Within r2SCAN+U, Br6CdInPu (P-31c) is found to have a Vzz(Cd) of 0.26 ×10²¹ V/m², an electric field gradient asymmetry η at the cadmium nucleus of 0.90, a Vzz(In) of -0.60 ×10²¹ V/m², an electric field gradient asymmetry η at the indium nucleus of 0.61, an absolute value of eQV_zz/h at the indium nucleus of 11.1 MHz and an In NQR frequency ν_NQR (highest line) of 1.80 MHz.

Within r2SCAN, Pt9VZn2 (P4/mmm) is found to have a Vzz(V) of -0.82 ×10²¹ V/m², an electric field gradient asymmetry η at the vanadium nucleus of 0.00, an absolute value of eQV_zz/h at the vanadium nucleus of 1.03 MHz, a V NQR frequency ν_NQR (highest line) of 0.220 MHz, a Vzz(Zn) of 0.43 ×10²¹ V/m² and an electric field gradient asymmetry η at the zinc nucleus of 0.00.

Ag2AuF6Zn (P-1) was studied in r2SCAN, where its Vzz(Ag) equals -8.48 ×10²¹ V/m², its Vzz(Zn) equals -6.57 ×10²¹ V/m², its electric field gradient asymmetry η at the zinc nucleus equals 0.20, its absolute value of eQV_zz/h at the zinc nucleus equals 19.4 MHz and its Zn NQR frequency ν_NQR (highest line) equals 5.77 MHz.

Within r2SCAN, Al2BaCa2Ga2 (R-3m) is found to have a Vzz(Ba) of -3.76 ×10²¹ V/m², an electric field gradient asymmetry η at the barium nucleus of 0.00, an absolute value of eQV_zz/h at the barium nucleus of 21.5 MHz, a Ba NQR frequency ν_NQR (highest line) of 10.7 MHz, a Vzz(Ca) of 2.01 ×10²¹ V/m² and an electric field gradient asymmetry η at the calcium nucleus of 0.00.